DFT results

Calculations on orthorhombic magnesium selenate in Cmcm, orthorhombic with HSE06 yield a cell volume V (48 atoms) of 572.6 Å³.
Calculations on hexagonal WMoNi2P4 in P-6m2, hexagonal with r2SCAN yield a volume of the unit cell of 107.2 Å³ and a number of formula units Z of 1.
With GFN1-xTB (tight binding), we obtain for monoclinic Al2Ga2NAs3 in Pm, monoclinic a unit cell volume (Z = 1) of 157.3 Å³.
With PET-OMat-S (machine-learned potential), we obtain for In3GaSbAs3 in Pm a cell volume of 238.6 Å³ and a number of formula units Z of 1.
With r2SCAN, we obtain for monoclinic HfZr5N5 in C2/m, monoclinic a unit cell volume of 287.8 Å³ and a number of atoms in the cell of 22.
With r2SCAN, we obtain for cubic In7Te in Fm-3m, cubic a unit cell volume (Z = 4) of 889.5 Å³.
With r2SCAN+rVV10, we obtain for trigonal IrWSe5 in P-3, trigonal a unit cell volume of 1249 Å³ and a number of formula units Z of 8.
With r2SCAN, we obtain for hexagonal FeCo3Ni3 in P63/m, hexagonal a volume of the unit cell (14 atoms) of 150.1 Å³.
With MACE-MPA-0 (machine-learned potential), we obtain for Sc2AsBi in P4/mmm a volume of the unit cell (4 atoms) of 96.42 Å³ and a volume per atom of 24.11 Å³.
With r2SCAN+rVV10, we obtain for triclinic AgSc2O2(PO4) in P-1, triclinic a conventional cell volume of 235.2 Å³ and a number of formula units Z of 2.
Calculations on tetragonal LaMnFePb2 in I-4m2, tetragonal with HSE03 (remark: not the ground state) yield a conventional cell volume of 254.7 Å³, a number of atoms in the cell of 10 and a volume per atom of 25.47 Å³.
Calculations on orthorhombic TaNb2 in Cmcm, orthorhombic with r2SCAN yield a unit cell volume (12 atoms) of 216.4 Å³.